{"compound": "FeCo3Ni8", "space_group": "P-31m", "method": "DFT (PBEsol)", "conventional cell volume [Å³]": 125.5, "number of formula units Z": 1}
{"compound": "orthorhombic Sr₃NiO₄", "space_group": "Pmmn", "method": "r²SCAN+U", "volume of the unit cell (Z = 10) [Å³]": 1191}
{"compound": "In4N2PSb", "space_group": "Cm", "method": "PET-OMAD-S (machine-learned potential)", "cell volume (16 atoms) [Å³]": 347.6, "volume per atom [Å³]": 21.72}
{"compound": "hexagonal HfTa₂B₂C₂", "space_group": "P6̄m2", "method": "DFT (PBEsol)", "unit-cell volume [Å³]": 145.9, "number of atoms in the cell": 14}
{"compound": "CdSiN2", "space_group": "I-42d", "method": "SCAN+rVV10", "unit cell volume (16 atoms) [Å³]": 187.3, "volume per atom [Å³]": 11.71}
{"compound": "tetragonal GaScPN", "space_group": "I4̄m2", "method": "MACE-MPA-0 (machine-learned potential)", "volume of the unit cell (Z = 4) [Å³]": 234.4}
{"compound": "orthorhombic CaPtGa₂", "space_group": "Cmcm", "method": "r²SCAN+SOC", "volume of the unit cell [Å³]": 305.4, "number of atoms in the cell": 16}
{"compound": "tetragonal CmCo₂", "space_group": "I4₁/amd", "method": "r2SCAN meta-GGA", "cell volume [Å³]": 190.1, "number of atoms in the cell": 12, "volume per atom [Å³]": 15.84}
{"compound": "rhombohedral Hf₃TaC₄", "space_group": "R3̄m", "method": "PET-OMat-S (machine-learned potential)", "unit cell volume (hexagonal axes) [Å³]": 291.8, "number of atoms in the cell": 24}
{"compound": "HgZn2S3", "space_group": "P3m1", "method": "DFT (PBEsol)", "volume of the conventional unit cell [Å³]": 127.0, "number of formula units Z": 1, "volume per atom [Å³]": 21.17}
{"compound": "Si4As2S11", "space_group": "Amm2", "method": "r2SCAN meta-GGA", "volume of the conventional unit cell (Z = 2) [Å³]": 1015}
{"compound": "tetragonal SnGeSe₂", "space_group": "P4/mmm", "method": "DFT (PBEsol)", "cell volume (4 atoms) [Å³]": 95.79}
{"compound": "rhombohedral NiFe₃", "space_group": "R3̄m", "method": "MACE-MPA-0 (machine-learned potential)", "cell volume V (hexagonal axes, Z = 3) [Å³]": 140.5}
{"compound": "rhombohedral NiMnFe₂O₆", "space_group": "R3", "method": "r²SCAN+U", "unit-cell volume (hexagonal axes) [Å³]": 294.3, "number of atoms in the cell": 30}
{"compound": "orthorhombic Ca₂ScN₃", "space_group": "Immm", "method": "MACE-MPA-0 (machine-learned potential)", "volume of the conventional unit cell (12 atoms) [Å³]": 167.7}
{"compound": "A15 Ti₃Pd", "method": "PET-OMat-S (machine-learned potential)", "cell volume [Å³]": 129.4, "number of formula units Z": 2, "volume per atom [Å³]": 16.17}